First-principles data

- Cd1 Cu6 Fe2 S12 Sn3 (space group I-4): r2SCAN meta-GGA magnetic moment per formula unit 0.00 μB
- La2 N1 O1 (space group R-3m): DFT (PBEsol) magnetic moment per formula unit 0.00 μB
- Ag2 Cl9 Cs3 V1 (space group P-3m1): r2SCAN+U+rVV10 magnetic moment per formula unit 0.00 μB
- LiPtSb (space group P63/mmc): r2SCAN meta-GGA magnetic moment per formula unit 0.00 μB
- CrPd3 (space group Pm-3m): DFT (PBEsol) (remark: other calculations of this phase find no net moment) magnetic moment per formula unit 2.61 μB
- perovskite potassium cobalt trifluoride: MS2 (remark: in its own antiferromagnetic order) magnetic moment per formula unit 0.00 μB
- As1 Cd1 P1 Si1 (space group Cc): HSE06 hybrid DFT magnetic moment per formula unit 0.00 μB
- α-manganese(II) sulfate: DFT (PBEsol) (remark: other calculations of this phase find no net moment) magnetic moment per formula unit 5.00 μB
- As5 Co1 Ti10 (space group I422): r2SCAN meta-GGA magnetic moment per formula unit 0.00 μB
- O6 Rh1 Ru1 Sr2 (space group R-3): mBEEF magnetic moment per formula unit 3.0 μB
- 2H-vanadium diselenide: optB88-vdW (remark: other calculations of this phase find no net moment) magnetic moment per formula unit 0.93 μB
- B12 Be3 Sc5 (space group P-6m2): DFT (PBE) magnetic moment per formula unit 0.00 μB